HSE06 predicts that Mg on Sn's site in rutile SnO2 [P42/mnm] (remark: the host may rearrange around Mg_Sn(+1); another spin is within 0.1 eV) has a total spin moment for q = +1 of 3 μ_B.